DFT (r2SCAN) gives orthorhombic La₈In₃Sn (#59) a DOS at the Fermi level of 0.74 per eV per atom.

r²SCAN+U gives Sr3Fe2PdO9 (P-3m1) a Bader volume averaged over Sr sites of 15.3 Å³, a Bader volume averaged over Fe sites of 6.7 Å³, a Bader volume averaged over Pd sites of 10.2 Å³ and a Bader volume averaged over O sites of 11.8 Å³.

hybrid DFT (HSE06) predicts that D022 VAl3 (I4/mmm) (-1% biaxial strain in the (110) plane) has a calculated E_g of 0.0 eV.

DFT (r2SCAN) gives monoclinic Ca₂V₃O₈ (#12) a G of 56 GPa and a modulus of elasticity of 147 GPa.

r²SCAN+rVV10 gives monoclinic BaYAuSe₃ (#11) an E(VB) − E(VB−1) of 0.50 eV.

optB86b-vdW gives Mg3RhGa2 (Immm) (+2% uniaxial strain along [100], other dimensions held) a density of states N(E) averaged over approximately E_F ± 0.2 eV of 0.457 states/eV per atom.

r²SCAN+D3(BJ)-ATM predicts that tetragonal TaPt₈ (#139) (+1.6% uniaxial strain along [100]) has a volume of 15 Å³ per atom.

r²SCAN+rVV10 predicts that orthorhombic Sr₃AlSb₃ (#62) has an E_form of -1.1 eV atom⁻¹.

DFT (r2SCAN) gives tetragonal Sc₅Mg₂Ni₂Pd (#127) a Sc 3d orbital occupancy per atom of 1.9, a mean energy of the filled scandium 3d states measured from the Fermi level of -1.66 eV, a Ni 3d orbital occupancy per atom of 8.9, a mean energy of the filled nickel 3d states measured from the Fermi level of -2.28 eV, a Pd 4d orbital occupancy per atom of 9.3 and a mean energy of the filled palladium 4d states measured from the Fermi level of -3.67 eV.

DFT (r2SCAN) gives orthorhombic YCu₂ (#74) a K_0 of 87 GPa.

DFT (r2SCAN) predicts that cubic Ag₃NbTe₄ (#215) (remark: signs depend on the cell's orientation) has a nonlinear optical coefficient d14 of -10.9 pm/V.

r²SCAN+rVV10 gives monoclinic SrCa₂SnSe₄ (#10) a Bader volume averaged over Sr sites of 18.9 Å³, a Bader volume averaged over Ca sites of 14.1 Å³, a Bader volume averaged over Sn sites of 24.2 Å³ and a Bader volume averaged over Se sites of 37.1 Å³.

DFT (r2SCAN) predicts that DyCuW2O8 (P-1) has a m_e* at 18° from [011] of 1.1 m0, an electron effective mass at 18° from the c axis of 1.5 m0 and a m_n* at 6° to the bc-plane normal of 6.2 m0.

DFT (r2SCAN) gives the (001) surface of Bi5Ru2O12 (C2/m) (remark: may be polar) a surface energy γ of 0.4 J m-2.

DFT (r2SCAN) gives orthorhombic Y₆Ni₂Zn (#71) a K_0 of 59 GPa.

HSE06+D3 predicts that monoclinic chlorine monofluoride (#14) (at 6 GPa) has an a-axis lattice constant of 5.884 Å, a lattice parameter b of 3.692 Å, a lattice parameter c of 5.821 Å, a density of 2.946 g/cm3, a mean nearest-neighbour distance of 1.626 Å and a minimum distance from Cl to its nearest neighbors of 1.626 Å.